Calculated properties

## cubic ThO₂ (111) with a hexagonal NbSi₂ (0001) overlayer
r²SCAN+rVV10 results
remark: this method failed a lab check: work of separation
work of separation per unit area: 1.22 J m⁻²

## I41/amd TbAsO4(100) on R-3m RbTbS2(0001)
r²SCAN+rVV10 results
work of separation per unit area: 0.197 J m⁻²
shortest interatomic distance across the interface: 2.98 Å
interface dipole potential step ΔV: 1.36 eV

## monoclinic Ni₃Sn₄ (201̄) with a rhombohedral Bi₄Se₃ (0001) overlayer
r²SCAN+rVV10 results
work of separation per unit area: 0.865 J m⁻²
shortest interatomic distance across the interface: 2.60 Å
junction contact potential: -0.0325 eV

## cubic Si (110) with an orthorhombic InGaN₂ (100) [wurtzite (11-20)] overlayer
r²SCAN+rVV10 results
work of separation per unit area: 2.48 J m⁻²
shortest interatomic distance across the interface: 1.74 Å
interface dipole potential step ΔV: -1.05 eV

## rhombohedral ScAlCO (011̄2) with a tetragonal SnO₂ (110) overlayer
r²SCAN+rVV10 results
work of separation per unit area: 1.72 J m⁻²
shortest interatomic distance across the interface: 1.79 Å
interface dipole potential step ΔV: 2.37 eV

## tetragonal ZnGeP₂ (110) with a cubic TiN (100) overlayer
r²SCAN+rVV10 results
remark: this method failed a lab check: work of separation
work of separation per unit area: 1.06 J m⁻²

## trigonal Ni₂In₃ (101̄0) with a tetragonal Sn (101) overlayer, coincidence cell 4
r²SCAN+rVV10 results
work of separation per unit area: 2.01 J m⁻²
shortest interatomic distance across the interface: 2.59 Å
junction contact potential: 0.141 eV

## tetragonal SrAu₂O₄ (112) with a cubic NaI (100) overlayer
r²SCAN+rVV10 results
work of separation per unit area: 0.647 J m⁻²
shortest interatomic distance across the interface: 1.97 Å
interface dipole potential step ΔV: -1.27 eV

## interface between Ba (110) and Ta-terminated Ta₂N (101̄1)
r²SCAN+rVV10 results
interface separation energy: 2.25 J m⁻²
Wad (capped at 2γ_metal): 0.798 J m⁻²
contact angle (CA): 0 degrees
equilibrium interfacial distance d0: 1.95 Å

## F-43m NbFeSb(110) on P21/m TiS3(001)
r²SCAN+rVV10 results
work of separation per unit area: 1.44 J m⁻²
shortest interatomic distance across the interface: 2.19 Å
interface dipole potential step ΔV: -1.26 eV

## two-layer TaFeTe₃
r²SCAN+rVV10 results
remark: this method failed a lab check: work of separation
separation energy per unit area: 0.338 J m⁻²

## interface between Pd (111) and NbN (001)
r²SCAN+rVV10 results
interface separation energy: 3.04 J m⁻²
Wad (capped at 2γ_metal): 3.04 J m⁻²
contact angle (CA): 52 degrees
equilibrium interfacial distance d0: 2.11 Å